Formula & Space group & Functional & Theoretical Eg^dir [eV] \\
\hline
CdZn4S2Te3 & Cm & HSE06 hybrid DFT & 1.835 \\
caesium hexafluorohafnate & P-3m1, no. 164 & HSE06 hybrid DFT & 9.382 \\